Computed values

orthorhombic Ge3Si5 (space group Amm2, #38) / GFN1-xTB (tight binding) / cell volume V 365.1 Å³ / number of formula units Z 2
orthorhombic Sn2ThN (space group Cmcm, #63) / r2SCAN+rVV10 / volume of the conventional unit cell 387.7 Å³ / number of atoms in the cell 16 / volume per atom 24.23 Å³